* AsAuO4 (space group #82): PBEsol unit cell volume 163.1 Å³, number of atoms in the cell 12
* Ga2InS6Sc (space group #44): r²SCANh unit-cell volume 856.5 Å³, number of formula units Z 4, volume per atom 21.41 Å³
* LaPb2Ru2Sr (space group #99): r²SCAN cell volume 159.5 Å³, number of atoms in the cell 6
* Br6MgRbV (space group #5): r²SCAN+U+rVV10 cell volume (18 atoms) 591.8 Å³
* Sc4BiSe3 (space group Fmmm): SevenNet-0 (machine-learned potential) unit-cell volume (Z = 4) 730.8 Å³
* HfO8Ti3 (space group #12): PBEsol unit cell volume (24 atoms) 260.3 Å³
* La6C2BiSb (space group Fm-3m): HSE06 conventional cell volume 1123 Å³, number of formula units Z 4
* GeSn4Te5 (space group #79): PBEsol cell volume 600.2 Å³, number of formula units Z 2